TaCu3 (P4/mmm)
functional: r2SCAN
net magnetic moment μ: 0.00 μB per atom

PbZrO4 (I41/a)
functional: r2SCAN
electron–LO-phonon coupling constant α_e: 2.05
electron polaron binding energy E_p: 89 meV
polaron effective mass m*_p (electron): 0.63 mₑ
Frohlich coupling strength for holes: 6.60
effective LO phonon energy ħω_LO: 42 meV

MnZrGe (Pnma), neutral Mn vacancy (V_{Mn}), μ_Mn at the Mn-rich limit
functional: r2SCAN
formation energy: 1.72 eV

Ni2LiP2 (I4/mmm), biaxial ε_∥ = +3%, (001) plane
functional: HSE06
lowest zone-center optical phonon frequency (negative if imaginary): 133.0 1/cm

orthorhombic InGaN2(010) [wurtzite (10-10)] covered by monoclinic Ta2O5(100)
functional: r2SCAN+rVV10 with HSE06 band edges
VBO (Ta2O5 − InGaN2): -1.92 eV
CBO (Ta2O5 − InGaN2): 1.17 eV

Pd9Cu2Sb (P4/mmm)
functional: r2SCAN
ω_p: 3.14 eV
root-mean-square Fermi velocity: 2.70 ×10⁵ m/s
product of resistivity and mean free path: 16.7 ×10⁻¹⁶ Ω m²
lowest Drude plasma frequency: 2.92 eV
highest plasma frequency ω_p in any direction: 3.25 eV
ρλ product along the best axis: 16.2 ×10⁻¹⁶ Ω m²

MgSrGe (Pnma), Mg vacancy (V_{Mg}), optimal growth conditions for forming the defect
functional: r2SCAN with HSE06 band edges
energy of defect formation with the Fermi level at the gap centre: 0.91 eV

Ni8Ir2Ge (C2/m)
functional: r2SCAN
electric field gradient V_zz at Ge: 1.46 ×10²¹ V/m²
germanium electric field gradient (EFG) asymmetry parameter: 0.24
Ge quadrupolar coupling magnitude: 6.92 MHz
frequency of the uppermost Ge NQR line: 1.15 MHz

RhIr2ScB2 (Cmmm)
functional: PBEsol
lowest zone-center optical phonon frequency (negative if imaginary): -55.38 1/cm

NpLaSr2P4 (P2/m)
functional: r2SCAN+rVV10
electronic DOS at the Fermi energy: 0.23 per eV per atom

W3VNb4 (Pmmm)
functional: r2SCAN
absolute value of the spin moment μ_S at the V site (SOC included): 1.38 μB

CuPbP2O7 (P2_1/c), for T = 300 K
functional: r2SCAN
wavenumber below which modes carry 50% of the heat in a polycrystal with 100 nm grains: 48 1/cm
wavenumber below which modes carry 90% of the heat in a polycrystal with 100 nm grains: 301 1/cm

(001)-oriented Y3SiTe2 surface (Immm), Te termination above Y
functional: r2SCAN+rVV10
mean in-plane tensile surface stress: 0.7 N/m

CrGa2SbO8 (Cmmm), for T = 300 K
functional: r2SCAN+U
phonon frequency below which 50% of the heat is carried: 97 1/cm
phonon frequency below which 90% of the heat is carried: 240 1/cm

ZnAu2La (Cmcm)
functional: r2SCAN
Zn quadrupolar coupling magnitude: 11.3 MHz
frequency of the uppermost Zn NQR line: 3.37 MHz

NaLi2AcSb2 (P-3m1)
functional: PET-OMat-S (machine-learned potential)
bulk modulus B_0: 36 GPa

Y2ScMg6 (P6/mmm)
functional: r2SCAN
electric field gradient V_zz at Mg: 1.33 ×10²¹ V/m²
magnesium electric field gradient (EFG) asymmetry parameter: 0.08
Mg quadrupolar coupling magnitude: 6.42 MHz
frequency of the uppermost Mg NQR line: 1.92 MHz

Fm-3m Li2Te(111) on P42/mnm SnO2(100), fit 2
functional: r2SCAN+rVV10
ideal work of separation: 0.591 J/m2
shortest interatomic distance across the interface: 1.88 Å
interface dipole: -1.61 eV

Ag3VS4 (Pmn21)
functional: r2SCAN
hull distance: 0.0 meV/atom
cohesive energy: 3.63 eV per atom
crystallographic density D_x: 4.73 g cm⁻³

(100)-oriented NbRbCs2OF5 surface (I4mm), 6.6 Å slab
functional: r2SCAN
surface energy per unit area: 0.27 J/m2

Y4Sr3O9 (R3)
functional: r2SCAN
average high-frequency dielectric constant: 3.641
isotropically averaged refractive index n(λ → ∞): 1.908
optical anisotropy Δn (n_e − n_o): 0.015

BiSb2Te4 (R-3m), nanosheet, layer count 2
functional: BEEF-vdW
remark: doubtful: differences from other cells or methods may come from unequal k-meshes, smearings or other settings
cleavage energy E_cl: 0.22 J/m2

Mg7MnInGa7Al8O32 (P1)
functional: r2SCAN
remark: the magnetic order is undecided
net magnetic moment μ: 0.09 μB per atom

In2La2BaSe7 (Pbam)
functional: r2SCAN+D4
enthalpy of formation: -1.72 eV per atom

VRuRhIr (Pmmm)
functional: r2SCAN
mean Bader charge on vanadium atoms: 1.31 e
mean Bader charge on ruthenium atoms: -0.15 e
mean Bader charge on rhodium atoms: -0.40 e
mean Bader charge on iridium atoms: -0.75 e

HfTi2S (Cmcm)
functional: r2SCAN
D(E_F) with spin-orbit interaction: 0.60 per eV per atom
atomisation energy per atom including spin-orbit effects: 5.49 eV per atom

AlGa2Ta (I-4m2)
functional: r2SCAN
electronic DOS at the Fermi energy: 0.14 per eV per atom

Rb2PbHf3O8 (R3m)
functional: HSE06
calculated minimum direct energy gap: 4.95 eV
calculated energy gap including spin-orbit interaction: 4.70 eV
calculated smallest direct gap including spin–orbit coupling (SOC): 4.72 eV

YB2C2 (P4/mbm)
functional: r2SCAN
remark: without LO-TO splitting
top zone-centre optical mode: 1332 1/cm

CuKSi2 (P4/mmm)
functional: HSE06
calculated band-gap energy: 0.89 eV

Y6BaSi3B6O24F2 (P3m1)
functional: r2SCAN
electric field gradient V_zz at B: -0.68 ×10²¹ V/m²
boron electric field gradient (EFG) asymmetry parameter: 0.96
B quadrupolar coupling magnitude: 0.666 MHz
frequency of the uppermost B NQR line: 0.380 MHz

Ga3Ir2RhZr3 (P-62m)
functional: r2SCAN
elastic stiffness constant C11: 272 GPa
elastic stiffness constant C12: 124 GPa
elastic stiffness constant C13: 153 GPa
elastic stiffness constant C33: 177 GPa
elastic stiffness constant C44: 88.5 GPa